First-principles data

Q: What does r2SCAN with HSE06 band edges give for europium replacing strontium (EuSr) in alpha-NaFeO2-type SrHfN₂ (in the growth that favours it most)?
A: The energy of defect formation with the Fermi level at the gap centre is -0.15 eV.

Task: estimate the r2SCAN with HSE06 band edges result for a lithium-site vacancy (VLi) in LiHo₃Ge₂O₈F₂ (C2/c, No. 15) (in the growth that favours it most) (remark: further charges may be stable).
Answer: energy of defect formation with the Fermi level at the gap centre 0.55 eV